- CoGa (P21, monoclinic): r²SCAN unit cell volume 98.72 Å³, number of atoms in the cell 8
- MgO6Ti3 (R-3, rhombohedral): SevenNet-l3i5 (machine-learned potential) unit cell volume (hexagonal axes) 332.4 Å³, number of atoms in the cell 30
- GaSe2 (P-1, triclinic): HSE06+D3 conventional cell volume (Z = 2) 161.5 Å³
- Co4Ni (Immm, orthorhombic): MEAM (force field) volume of the unit cell 110.2 Å³, number of atoms in the cell 10
- anti-CdI2-type OTi2: r²SCAN unit cell volume 36.32 Å³, number of atoms in the cell 3
- Co6Ge2Sc3U (P3m1, trigonal): AM05 unit cell volume (Z = 1) 163.8 Å³
- CsCd2 (Imma): DFT-LDA unit-cell volume (Z = 4) 395.7 Å³
- O6Pb2TiZr (P4/mmm, tetragonal): DFT-LDA unit cell volume (10 atoms) 128.9 Å³
- AgBe2Cl6Cs (C2/c, monoclinic): r2SCAN+rVV10 cell volume (40 atoms) 1094 Å³
- L12 Pt3Y (Pm-3m, cubic): r2SCAN+rVV10 unit-cell volume 68.27 Å³, number of formula units Z 1
- L21 MnRh2Si: GGA-PBEsol cell volume V 206.7 Å³, number of atoms in the cell 16
- LiScSn (F-43m, cubic): GGA-PBE cell volume V (Z = 4) 253.4 Å³
- Li2O6TeTi (R3, rhombohedral): GGA-PBEsol unit cell volume (hexagonal axes, 30 atoms) 297.6 Å³
- CdCl5CsK2 (Immm, orthorhombic): r2SCAN+rVV10 unit-cell volume 555.3 Å³, number of atoms in the cell 18
- F5O3TaZn3 (Pmm2, orthorhombic): r²SCAN cell volume 138.0 Å³, number of formula units Z 1
- CaSnO3 (R-3): HSE volume of the conventional unit cell (hexagonal axes) 402.6 Å³, number of formula units Z 6, volume per atom 13.42 Å³